Calculated properties

We ran SevenNet-l3i5 (machine-learned potential) on Cu2SnO4 in Fd-3m, no. 227 and found that its cell volume V (56 atoms) is 658.9 Å³ and its volume per atom is 11.77 Å³.
We ran r²SCAN on YAl7V24O72 in P-1, no. 2 and found that its cell volume is 1544 Å³ and its number of atoms in the cell is 104.
When WCoSi in F-43m, no. 216 is calculated with r²SCAN, the unit-cell volume (Z = 4) is 168.2 Å³ and the volume per atom is 14.02 Å³.
When 3R-AgGaO2 is calculated with DFT-LDA, the unit cell volume (hexagonal axes) is 140.5 Å³, the number of formula units Z is 3 and the volume per atom is 11.70 Å³.
We ran GGA-PBEsol on YTiRuAg in P4mm, no. 99 and found that its volume of the unit cell (4 atoms) is 72.38 Å³.
We ran PET-OMat-S (machine-learned potential) on ZrNiGe in P4/nmm, no. 129 and found that its unit cell volume is 96.11 Å³ and its number of formula units Z is 2.
We ran r²SCAN on Na3LiF4 in Pm-3m and found that its volume of the conventional unit cell is 90.47 Å³ and its number of formula units Z is 1.
When Ca2ZrSnP3N in Pm, no. 6 is calculated with r²SCAN, the unit cell volume (Z = 1) is 162.8 Å³ and the volume per atom is 20.35 Å³.
When C15 Au2Pb is calculated with r²SCAN, the volume of the unit cell is 520.3 Å³ and the number of atoms in the cell is 24.
When MgAuZn2Se4 in I-42m, no. 121 is calculated with HISS, the unit-cell volume is 385.8 Å³, the number of formula units Z is 2 and the volume per atom is 24.11 Å³.
When Sb3Al2P3As2 in Imm2 is calculated with HSE, the conventional cell volume is 518.7 Å³ and the number of atoms in the cell is 20.
We ran SevenNet-0+D3(BJ) (machine-learned potential) on SrTaSbO6 in F-43m, no. 216 and found that its unit cell volume is 494.7 Å³ and its number of atoms in the cell is 36.
When ordered Sn0.2Ge0.8Se in Cm, no. 8 is calculated with SCAN, the unit cell volume (20 atoms) is 479.7 Å³ and the volume per atom is 23.99 Å³.
We ran GGA-PBEsol on BaPbZr2O6 in Pmm2, no. 25 and found that its volume of the conventional unit cell is 145.5 Å³ and its number of atoms in the cell is 10.
We ran r²SCAN on Hf3Re2Ag in P4/mmm and found that its unit cell volume (6 atoms) is 110.0 Å³.
When AsNO in Cc is calculated with HSE, the unit cell volume is 182.0 Å³ and the number of atoms in the cell is 12.